Simulation summary

Compound, Symmetry, Theory, Result
SnIn4Te5, "I4/mmm, tetragonal", r2SCAN+rVV10, volume 30 Å³ per atom
Cd3AsTe2(1 0 1) slab, "Cmc2_1, orthorhombic", r2SCAN+rVV10, surface energy 0.4 J/m²
ZrAgLi2F8, "I-4, tetragonal", DFT-r2SCAN, net moment 0.1 μB per atom
UBaCl6, "R-3, rhombohedral", r2SCAN+U shifted to the HSE06 gap, refractive index at long wavelengths 1.70; electronic permittivity 2.90; refractive index at 589 nm 1.73; birefringence at long wavelengths 0.003; birefringence at 589 nm 0.003; Abbe number 35